DFT results

Task: estimate the r2SCAN result for orthorhombic Th2OsSi3 (Fmmm, #69).
Answer: mean Bader basin volume (Th) 22.1 Å³, mean Bader basin volume (Os) 24.9 Å³ and mean Bader basin volume (Si) 18.5 Å³

Task: estimate the r2SCAN result for rhombohedral BaAgIn2 (R3m, #160).
Answer: mean Bader basin volume (Ba) 32.4 Å³, mean Bader basin volume (Ag) 26.8 Å³ and mean Bader basin volume (In) 32.8 Å³

Task: estimate the r²SCAN+U result for trigonal Sr3Fe2PtO9 (P-3m1, #164).
Answer: mean Bader basin volume (Sr) 15.6 Å³, mean Bader basin volume (Fe) 6.9 Å³, mean Bader basin volume (Pt) 11.1 Å³ and mean Bader basin volume (O) 12.0 Å³

Task: estimate the r²SCAN+rVV10 result for rhombohedral Ag6AsCl12 (R-3, #148).
Answer: mean Bader basin volume (Ag) 18.6 Å³, mean Bader basin volume (As) 13.6 Å³ and mean Bader basin volume (Cl) 26.0 Å³